Simulation summary

compound & symmetry & theory & result \\
\hline
YNiIrGe2 & P4/nmm & r2SCAN & cell volume 165.1 Å³; number of formula units Z 2 \\
Ga4Ge4TeS3 & Pm & PET-OMat-S+D3(BJ) (machine-learned potential) & cell volume V 285.8 Å³; number of formula units Z 1 \\
Yb2Ni4As3P & Amm2, no. 38 & HSE06 & cell volume V 311.1 Å³; number of formula units Z 2 \\
Pu5Si3 & I4/mcm, no. 140 & r2SCAN & cell volume V (32 atoms) 746.4 Å³ \\
Y4SiPTe2 & Imma, no. 74 & PBEsol & unit cell volume (Z = 4) 821.9 Å³ \\
AuCoO2 & R-3m, no. 166 & PBEsol & unit-cell volume (hexagonal axes) 129.4 Å³; number of formula units Z 3 \\
Y11Ge10 & I4/mmm & r2SCAN & conventional cell volume (84 atoms) 1966 Å³; volume per atom 23.41 Å³ \\
FeAu3 & P4/mmm, no. 123 & r2SCAN & cell volume (Z = 1) 66.32 Å³ \\
Heusler FeCo2In & Fm-3m, no. 225 & r2SCAN+rVV10 & volume of the conventional unit cell (Z = 4) 207.4 Å³ \\
Ba6Ti4Nb4O19 & Amm2, no. 38 & r2SCAN & volume of the conventional unit cell 1812 Å³; number of formula units Z 4; volume per atom 13.73 Å³ \\
ScSi2 & Cmcm, no. 63 & r2SCAN & cell volume 201.7 Å³; number of formula units Z 4 \\
TaTi3C2Ge2 & Pmm2, no. 25 & PET-OMat-S (machine-learned potential) & volume of the conventional unit cell 115.4 Å³; number of atoms in the cell 8; volume per atom 14.43 Å³ \\
CaCN2 & R-3m, no. 166 & r2SCAN & unit cell volume (hexagonal axes, 12 atoms) 174.4 Å³ \\
W7Co6B8 & P6/m, no. 175 & PBE & volume of the conventional unit cell 213.4 Å³; number of formula units Z 1; volume per atom 10.16 Å³ \\
cubic PbHfO3 & - & WC & unit cell volume 70.14 Å³; number of formula units Z 1; volume per atom 14.03 Å³ \\
NiTi & P21/m, no. 11 & PBEsol & cell volume 52.99 Å³; number of atoms in the cell 4 \\
NiGe & P4/nmm, no. 129 & r2SCAN & cell volume 51.91 Å³; number of atoms in the cell 4; volume per atom 12.98 Å³ \\
ThRh2Cu & P4/mmm, no. 123 & r2SCAN & volume of the unit cell 67.92 Å³; number of atoms in the cell 4; volume per atom 16.98 Å³ \\
Ta3VW4 & Cmmm & PBEsol & volume of the conventional unit cell (16 atoms) 255.5 Å³; volume per atom 15.97 Å³ \\
BaAgCuGeS4 & I-4 & HSE06 & unit cell volume 363.7 Å³; number of formula units Z 2 \\
In2O3 & P3121, no. 152 & MACE-MPA-0 (machine-learned potential) & conventional cell volume 190.8 Å³; number of atoms in the cell 15 \\
α-spodumene (LiAlSi2O6) & - & r2SCAN & cell volume (Z = 4) 389.7 Å³ \\
Li2Bi2O2SSe & P4mm & rev-vdW-DF2 & conventional cell volume (Z = 1) 137.1 Å³ \\
Ca7PdF16 & R-3m & PBE0 & volume of the unit cell (hexagonal axes) 977.8 Å³; number of atoms in the cell 72 \\